CoCuAl (P3m1) | GGA-PBE | conventional cell volume (3 atoms): 37.29 Å³
Al₄V₂O₉ (#165) | r2SCAN+U | unit cell volume: 271.8 Å³ | number of atoms in the cell: 30
Ca2VInAl2S8 (P-42m) | PET-OMat-S (machine-learned potential) | unit cell volume (Z = 1): 328.0 Å³
ordered CdSe₀.₂₅S₀.₇₅ (#215) | PET-OMat-S (machine-learned potential) | volume of the conventional unit cell: 216.4 Å³ | number of atoms in the cell: 8
GeSn2Zn3O6 (P4mm) | rev-vdW-DF2 | unit cell volume (Z = 1): 182.6 Å³
Fe4PtNi3 (P4/mmm) | PET-OMat-S (machine-learned potential) | unit cell volume (8 atoms): 95.33 Å³ | volume per atom: 11.92 Å³
Cr₃MoC₂ (#42) | GGA-PBEsol | unit cell volume (24 atoms): 227.9 Å³ | volume per atom: 9.497 Å³
BeAg₂GeS₄ (#82) | GGA-PBEsol | unit cell volume (Z = 2): 307.0 Å³
indium vanadate-I | r²SCAN | unit cell volume (48 atoms): 663.1 Å³
CsTh2Te3 (P4/mmm) | r²SCAN | cell volume: 199.7 Å³ | number of atoms in the cell: 6
Zr₂As₂TeSe (#44) | HSE06 | volume of the conventional unit cell: 257.2 Å³ | number of formula units Z: 2
LaCuAg₃Si₂ (#6) | GGA-PBEsol | volume of the conventional unit cell (Z = 1): 124.1 Å³
BiAlSb₂S₆ (#160) | r2SCAN+D3(BJ) | volume of the unit cell (hexagonal axes, Z = 3): 693.1 Å³
14H-SiC (P3m1) | GGA-PBEsol | unit-cell volume: 290.9 Å³ | number of atoms in the cell: 28
Nb2PtTe6 (C2/m) | r2SCAN+rVV10 | cell volume V: 491.8 Å³ | number of atoms in the cell: 18
AgZnF₄ (#7) | r²SCAN | unit cell volume (24 atoms): 301.0 Å³ | volume per atom: 12.54 Å³